{"formula": "Mn₂Pd₅In intermetallic", "sg": "No. 55", "xc": "r²SCAN", "volume of the unit cell [Å³]": 247.8, "number of atoms in the cell": 16}
{"formula": "Ag₇Al₂ intermetallic", "sg": "No. 164", "xc": "PET-OMat-S (machine-learned potential)", "volume of the unit cell (9 atoms) [Å³]": 155.2}
{"formula": "rocksalt GaN", "xc": "GFN1-xTB (tight binding)", "volume of the unit cell [Å³]": 88.03, "number of atoms in the cell": 8, "volume per atom [Å³]": 11.00}
{"formula": "Hf2MoIn", "sg": "Fm-3m", "xc": "r²SCAN", "volume of the unit cell (16 atoms) [Å³]": 315.0, "volume per atom [Å³]": 19.69}
{"formula": "yttrium hafnium nitride (YHfN₂)", "sg": "No. 123", "xc": "PET-OMat-S (machine-learned potential)", "volume of the unit cell [Å³]": 51.91, "number of atoms in the cell": 4, "volume per atom [Å³]": 12.98}
{"formula": "AgCuAuI₂Br₂", "sg": "No. 39", "xc": "GFN1-xTB (tight binding)", "remark": "doubtful: it relaxed to a cell whose proportions differ from the given one's by over 8%", "volume of the unit cell [Å³]": 889.7, "number of formula units Z": 4}
{"formula": "Ba₂Fe₂OS₂F₂", "sg": "No. 139", "xc": "PET-OMat-S (machine-learned potential)", "volume of the unit cell (Z = 2) [Å³]": 342.1, "volume per atom [Å³]": 19.01}
{"formula": "manganese hafnium fluoride (MnHfF₆)", "sg": "No. 148", "xc": "r2SCAN+U", "volume of the unit cell (hexagonal axes) [Å³]": 388.1, "number of formula units Z": 3}
{"formula": "ordered Al₁.₅Ga₀.₅Se₃", "sg": "No. 8", "xc": "PET-MAD-S 1.6 (machine-learned potential)", "volume of the unit cell [Å³]": 557.2, "number of atoms in the cell": 20, "volume per atom [Å³]": 27.86}
{"formula": "CaSn3S4", "sg": "Pm-3m", "xc": "GGA-PBE", "volume of the unit cell (Z = 1) [Å³]": 196.1}
{"formula": "LaScO₂Te", "sg": "No. 107", "xc": "PET-OMat-S (machine-learned potential)", "volume of the unit cell [Å³]": 194.5, "number of formula units Z": 2}
{"formula": "MgSc2NbO5N", "sg": "P1", "xc": "r²SCAN", "volume of the unit cell [Å³]": 114.7, "number of atoms in the cell": 10}
{"formula": "B₅N₄P", "sg": "No. 44", "xc": "HSE", "volume of the unit cell (Z = 2) [Å³]": 137.3}
{"formula": "lanthanum platinum arsenide (LaPtAs)", "sg": "No. 109", "xc": "r²SCAN", "volume of the unit cell (12 atoms) [Å³]": 272.9, "volume per atom [Å³]": 22.74}
{"formula": "TiW intermetallic", "sg": "No. 166", "xc": "GGA-PBEsol", "volume of the unit cell (hexagonal axes, Z = 3) [Å³]": 96.61, "volume per atom [Å³]": 16.10}
{"formula": "lanthanum yttrium aluminum sulfide (LaYAl₂S₆)", "sg": "No. 155", "xc": "GGA-PBEsol", "volume of the unit cell (hexagonal axes, 30 atoms) [Å³]": 584.0, "volume per atom [Å³]": 19.47}
{"formula": "Hf₂TiSiO₈", "sg": "No. 10", "xc": "MS-B86bl", "volume of the unit cell [Å³]": 131.4, "number of formula units Z": 1}
{"formula": "Ca₈Pd₂Cu intermetallic", "sg": "No. 8", "xc": "r²SCAN", "volume of the unit cell (Z = 2) [Å³]": 689.9}
{"formula": "Al₇P₄Sb₃", "sg": "No. 146", "xc": "PET-OMat-S (machine-learned potential)", "volume of the unit cell (hexagonal axes) [Å³]": 1023, "number of atoms in the cell": 42, "volume per atom [Å³]": 24.37}
{"formula": "TaNbCo4Al2", "sg": "P4/mmm", "xc": "SevenNet-l3i5 (machine-learned potential)", "volume of the unit cell (8 atoms) [Å³]": 106.2}
{"formula": "strontium aluminum carbide (SrAl₂C₂)", "sg": "No. 164", "xc": "r2SCAN+D3(BJ)", "volume of the unit cell (Z = 1) [Å³]": 69.95, "volume per atom [Å³]": 13.99}
{"formula": "ordered W₀.₅Mo₀.₅", "sg": "No. 166", "xc": "LDA", "volume of the unit cell (hexagonal axes, 6 atoms) [Å³]": 93.38}
{"formula": "Ca2InVO6", "sg": "P21/c", "xc": "r²SCAN", "volume of the unit cell [Å³]": 233.8, "number of formula units Z": 2}
{"formula": "ordered TiAl₀.₅Ga₀.₅O₃", "sg": "No. 146", "xc": "MACE-MPA-0 (machine-learned potential)", "volume of the unit cell (hexagonal axes) [Å³]": 303.7, "number of atoms in the cell": 30}